First-principles data

At the r2SCAN meta-GGA level, LaNiSb in F-43m, cubic shows a unit cell volume of 287.9 Å³ and a number of atoms in the cell of 12.

At the r2SCAN+U level, PbY2CoO6 in P2_1/c, monoclinic shows a volume of the conventional unit cell (20 atoms) of 254.0 Å³.

According to BEEF-vdW, Zr3Se5Te in P3m1, trigonal has a cell volume V of 258.1 Å³ and a number of formula units Z of 1.

According to r2SCAN meta-GGA, Sr2IrO5 in Pnma, orthorhombic has a unit cell volume (32 atoms) of 433.0 Å³.

At the PET-OMAD-S (machine-learned potential) level, Cs2SiF6 in Fm-3m, cubic shows a cell volume V of 691.5 Å³ and a number of atoms in the cell of 36.

According to DFT (PBEsol), LuCoH3 in Cmcm has a cell volume of 165.2 Å³, a number of atoms in the cell of 20 and a volume per atom of 8.262 Å³.

According to rigid-ion Morse (force field), CoMg4O5 in Immm has a cell volume (Z = 2) of 190.7 Å³.

At the PET-MAD-S 1.6 (machine-learned potential) level, BaRa2PbF8 in P4/mmm, tetragonal shows a cell volume (12 atoms) of 244.2 Å³.

According to r2SCAN meta-GGA, Ni47RhGe16 in I4/mmm has a conventional cell volume of 1420 Å³, a number of atoms in the cell of 128 and a volume per atom of 11.09 Å³.

At the RPBE level, alpha-Ti in P6_3/mmc, hexagonal shows a cell volume of 35.97 Å³ and a number of atoms in the cell of 2.

At the DFT (PBE) level, Pb2AlTaO6 in P4/mmm, tetragonal shows a unit cell volume (Z = 1) of 125.5 Å³.

At the r2SCAN+U level, MgV2O4 in P-1 shows a unit cell volume (7 atoms) of 73.57 Å³.

At the r2SCAN meta-GGA level, SrLaNb2O8 in I-4, tetragonal shows a unit cell volume of 343.0 Å³ and a number of formula units Z of 2.

According to HSE06 hybrid DFT, VTaRh6 in P4/mmm, tetragonal has a unit cell volume of 110.0 Å³ and a number of atoms in the cell of 8.

According to PBE+D3(BJ), SnGeSb4Te8 in Cm, monoclinic has a volume of the conventional unit cell of 868.5 Å³ and a number of formula units Z of 2.

At the r2SCAN meta-GGA level, CoPtRh3Al3 in P4mm, tetragonal shows a cell volume V of 104.9 Å³ and a number of atoms in the cell of 8.

At the r2SCAN+rVV10 level, SrAg2SiSe4 in I222, orthorhombic shows a unit-cell volume of 393.1 Å³ and a number of atoms in the cell of 16.

According to MACE-MPA-0 (machine-learned potential), TaVN2 in Imm2, orthorhombic has a cell volume of 79.72 Å³ and a number of atoms in the cell of 8.

According to PET-MAD-S 1.6 (machine-learned potential), Rh2AgSn4 in R-3m has a unit cell volume (hexagonal axes) of 444.9 Å³ and a number of atoms in the cell of 21.

According to r2SCAN meta-GGA, Li3MnH5 in Cm has a conventional cell volume (18 atoms) of 167.2 Å³.

According to r2SCAN meta-GGA, SrMgSnSe4 in Fdd2, orthorhombic has a unit-cell volume (224 atoms) of 6556 Å³.

According to r2SCAN meta-GGA, LiLa2Pt4Ge3 in P-4m2, tetragonal has a unit cell volume (Z = 1) of 191.5 Å³.

At the DFT (PBEsol) level, Rb2CdGeSe4 in I-4, tetragonal shows a unit-cell volume of 503.7 Å³ and a number of atoms in the cell of 16.

According to DFT (PBEsol), InAlP2 in P3m1, trigonal has a unit cell volume of 91.20 Å³ and a number of formula units Z of 1.

At the DFT (PBEsol) level, In3Al2AsSb4 in C2, monoclinic shows a unit cell volume of 616.1 Å³ and a number of formula units Z of 2.

According to r2SCAN meta-GGA, Ti2ReZn in P4/mmm, tetragonal has a unit cell volume of 60.92 Å³ and a number of atoms in the cell of 4.

According to r2SCAN meta-GGA, NaAg2Te2 in P-3m1, trigonal has a unit-cell volume of 137.4 Å³, a number of formula units Z of 1 and a volume per atom of 27.48 Å³.

According to r2SCAN+U, CsNa2FeO3 in Cmcm, orthorhombic has a cell volume V of 444.9 Å³ and a number of formula units Z of 4.

According to SevenNet-l3i5 (machine-learned potential), Sc4Nb4BiAs3 in Amm2, orthorhombic has a conventional cell volume of 481.1 Å³, a number of formula units Z of 2 and a volume per atom of 20.05 Å³.

At the MS2 level, Nb4B2SnS in P-6m2, hexagonal shows a volume of the unit cell (8 atoms) of 122.0 Å³.

At the EAM (force field) level, Al in Fm-3m shows a cell volume V of 66.43 Å³ and a number of atoms in the cell of 4.

At the r2SCANh level, Na2Ti3O7 in P21/m shows a unit cell volume (24 atoms) of 287.3 Å³ and a volume per atom of 11.97 Å³.